rock salt HfC by PBEsol → cell volume V (8 atoms) 97.65 Å³
TiCo4Al5 (P4/mmm) by MACE-MPA-0 (machine-learned potential) → unit cell volume (10 atoms) 124.7 Å³
Sr4Pt3P (Pmm2) by rMS-RPBEl → volume of the conventional unit cell 222.0 Å³, number of atoms in the cell 8
CdHgMg₂Te₄ (No. 156) by SCAN → unit cell volume 272.0 Å³, number of formula units Z 1, volume per atom 34.00 Å³
WRuP₂ (No. 194) by LDA → unit cell volume 111.4 Å³, number of formula units Z 2
Hg₄MgTe₅ (No. 119) by r2SCAN → unit-cell volume 702.8 Å³, number of formula units Z 2
B₄P₃Bi (No. 121) by PBEsol → unit-cell volume (Z = 2) 211.8 Å³
YAcRb₂Te₂S₂ (No. 10) by PBEsol → unit-cell volume 277.7 Å³, number of atoms in the cell 8
WCa₃O₆ (No. 148) by r²SCAN+rVV10 → cell volume (hexagonal axes) 823.8 Å³, number of formula units Z 6
Ga2AlN3 (Imm2) by PBE → volume of the unit cell (Z = 2) 136.6 Å³, volume per atom 11.38 Å³
NbTa₂C₃ (No. 155) by PBEsol → unit cell volume (hexagonal axes) 203.8 Å³, number of formula units Z 3
Ba2FeCoO6 (Fm-3m) by PBEsol → volume of the unit cell 467.9 Å³, number of atoms in the cell 40